Task: estimate the DFT-r2SCAN result for Pd2P2O7 (C2/c).
Answer: Fröhlich coupling α of the holes 3.19, mean energy of the longitudinal polar phonons 84 meV and electronic permittivity behind the polarons 4.41